DFT results

Formula, Space group, Method, Result
tantalum digermanide (TaGe2), "Pnma, no. 62", r²SCAN, volume of the conventional unit cell 202.0 Å³; number of formula units Z 4
wurtzite magnesium telluride, -, GGA-PBEsol, volume of the conventional unit cell 133.3 Å³; number of formula units Z 2
intermetallic V4CrRh, "Cm, no. 8", r²SCAN, volume of the conventional unit cell (Z = 2) 156.8 Å³
intermetallic Ta4Au, "I4/m, no. 87", HSE06, volume of the conventional unit cell 179.1 Å³; number of formula units Z 2; volume per atom 17.91 Å³
intermetallic ZrScAg8, "P4/m, no. 83", OFR2, volume of the conventional unit cell 173.7 Å³; number of atoms in the cell 10; volume per atom 17.37 Å³
intermetallic TaNiAl2, "I-4m2, no. 119", GGA-PBE, volume of the conventional unit cell 118.5 Å³; number of formula units Z 2; volume per atom 14.82 Å³
hafnium zirconium nitride (HfZr2N3), "P2_1/m, no. 11", GGA-PBE, volume of the conventional unit cell (Z = 2) 143.8 Å³
Cu2CaTeBr2, "P-3m1, no. 164", HSEsol, volume of the conventional unit cell 639.6 Å³; number of atoms in the cell 24
intermetallic HfAuAg2, "I4/mmm, no. 139", optB88-vdW, volume of the conventional unit cell 145.7 Å³; number of atoms in the cell 8
Nb2AuC, R-3m, MACE-MPA-0 (machine-learned potential), "volume of the conventional unit cell (hexagonal axes, Z = 3) 182.2 Å³; volume per atom 15.18 Å³"
KSe2I4, "P1, no. 1", r²SCAN+rVV10, volume of the conventional unit cell (14 atoms) 562.2 Å³
W3ReS4Se4, "Imm2, no. 44", rVV10, volume of the conventional unit cell (Z = 2) 480.0 Å³
Mo2O3, Pbcn, HSE06, volume of the conventional unit cell 211.0 Å³; number of atoms in the cell 20
intermetallic CrPd2Au6, "C2/m, no. 12", r²SCAN, volume of the conventional unit cell (Z = 2) 299.3 Å³
intermetallic CoAgSn2, "P-3m1, no. 164", GGA-PBEsol, volume of the conventional unit cell (Z = 1) 76.45 Å³
yttrium lutetium oxide (YLuO3), "R-3c, no. 167", SevenNet-0 (machine-learned potential), volume of the conventional unit cell (hexagonal axes) 424.0 Å³; number of atoms in the cell 30